Computed values

| Crystal | Symmetry | Method | Remark | Result |
|---|---|---|---|---|
| Cd₃Se₂Te | P3m1 | r2SCAN+SOC | - | unit cell volume 185.3 Å³; number of formula units Z 1 |
| LiCoAl₂ | P4₂/mnm | DFT-PBE | - | unit cell volume (Z = 4) 243.2 Å³ |
| SrCuBSe3 | P63/m | DFT-HSE06 | - | unit cell volume (Z = 2) 322.6 Å³; volume per atom 26.88 Å³ |
| KGdOSe | R3m | SevenNet-l3i5 (machine-learned potential) | - | unit cell volume (hexagonal axes) 273.3 Å³; number of formula units Z 3 |
| γ′-NbCo₃ | - | DFT-PBEsol | - | unit cell volume 46.00 Å³; number of atoms in the cell 4 |
| Ir₉Zn₅GaSi₃ | P3m1 | DFT-r2SCAN | - | unit cell volume 238.0 Å³; number of formula units Z 1; volume per atom 13.22 Å³ |
| Hg3Cd2Te5 | R-3m | PET-OMAD-S (machine-learned potential) | - | unit cell volume (hexagonal axes, 30 atoms) 809.5 Å³; volume per atom 26.98 Å³ |
| Ge₂SnC₃ | P3m1 | MACE-MPA-0 (machine-learned potential) | - | unit cell volume (Z = 1) 83.91 Å³ |
| Ga3PSb2 | P3m1 | r2SCAN+D3(BJ) | - | unit cell volume 306.0 Å³; number of atoms in the cell 12; volume per atom 25.50 Å³ |
| LaInZnTeSe2 | Pm | PET-OMAD-S (machine-learned potential) | - | unit cell volume 361.5 Å³; number of formula units Z 2 |
| LiNbO₃ | P4mm | DFT-PBE | - | unit cell volume 65.34 Å³; number of formula units Z 1 |
| KZn4AsP2 | R3m | DFT-r2SCAN | - | unit cell volume (hexagonal axes, 24 atoms) 491.8 Å³; volume per atom 20.49 Å³ |
| Hf₄NiAs | P4/mcc | DFT-PBEsol | - | unit cell volume 217.0 Å³; number of formula units Z 2 |
| NaTcF₆ | P312 | DFT-r2SCAN | - | unit cell volume (Z = 1) 115.1 Å³ |
| α-Ti₃C₂Al | - | r2SCAN+rVV10 | - | unit cell volume (12 atoms) 151.5 Å³ |
| Sr₂SiO₄ | I4/mmm | DFT-HSE06 | - | unit cell volume 167.9 Å³; number of formula units Z 2 |
| HfCoZn | P2₁/m | DFT-PBEsol | - | unit cell volume (Z = 2) 87.18 Å³ |
| MoMn₆Co | P6̄m2 | DFT-PBEsol | - | unit cell volume (8 atoms) 87.60 Å³; volume per atom 10.95 Å³ |
| D023 ZrAl₃ | I4/mmm | DFT-r2SCAN | - | unit cell volume 275.2 Å³; number of formula units Z 4 |
| ZnAl2GeO6 | R3 | DFT-PBEsol | - | unit cell volume (hexagonal axes) 275.2 Å³; number of atoms in the cell 30; volume per atom 9.173 Å³ |
| ZrSe | P4/nmm | optB88-vdW | - | unit cell volume (Z = 2) 85.50 Å³ |
| Cr₂Ru₂N | R3̄m | DFT-r2SCAN | - | unit cell volume (hexagonal axes) 168.8 Å³; number of formula units Z 3; volume per atom 11.25 Å³ |
| TiCoFe₄ | F4̄3m | DFT-PBEsol | - | unit cell volume (Z = 4) 277.1 Å³ |
| Nb8Ga | I4/mmm | PET-OMAD-S (machine-learned potential) | - | unit cell volume 311.9 Å³; number of formula units Z 2 |
| AuIn₅S₈ | F4̄3m | DFT-r2SCAN | - | unit cell volume 1280 Å³; number of atoms in the cell 56 |
| 1T-SiTe₂ | P3̄m1 | r2SCAN+D4 | - | unit cell volume 84.30 Å³; number of atoms in the cell 3 |
| Ag₂In₄Ni₂Bi₃Sb | C2 | BEEF-vdW | - | unit cell volume 574.1 Å³; number of atoms in the cell 24 |
| NiAl2 | C2/m | DFT-PBEsol | - | unit cell volume 159.9 Å³; number of atoms in the cell 12; volume per atom 13.32 Å³ |
| PbLuMn₂Te₈ | P3m1 | r2SCAN+rVV10 | - | unit cell volume (12 atoms) 368.3 Å³; volume per atom 30.69 Å³ |
| Ta₃Nb₂C₅ | R3̄m | PET-OMat-S (machine-learned potential) | - | unit cell volume (hexagonal axes) 339.2 Å³; number of formula units Z 3; volume per atom 11.31 Å³ |
| Ba₃RuN₃ | P6₃/m | DFT-r2SCAN | - | unit cell volume 325.8 Å³; number of atoms in the cell 14 |
| AuMnS₂ | P2/c | DFT-r2SCAN | doubtful: it relaxed to a cell whose proportions differ from the given one's by over 8% | unit cell volume 155.3 Å³; number of formula units Z 2 |